Calculated properties

DFT (PBEsol) run on TiCu₆Al₅ in Cmmm, No. 65 finished: DOS within ~0.4 eV of EF = 0.434 states/eV per atom
DFT (PBEsol) run on MnBSbO in Pmc21, on the lattice of MnBAsO finished: DOS within ~0.4 eV of EF = 0.322 states/eV per atom, highest spin moment of any atom = 3.182 μB